## orthorhombic CdZnS₂ in Pmm2, neutral vacant Cd site (site 2 of 2), 24 atoms per supercell
PBEsol+SOC results
remark: doubtful: the moment doesn't fit the electron count, so bands are partly filled on this k-mesh
total spin moment ms of the cell: 1.552 Bohr magnetons
maximum atom-resolved spin moment: 0.242 Bohr magnetons
maximum absolute site-resolved orbital moment m_orb: 0.005 Bohr magnetons

## CdFeSn(PO4)3 in R3c
r2SCAN+U results
V/N: 13.0 Å^3/atom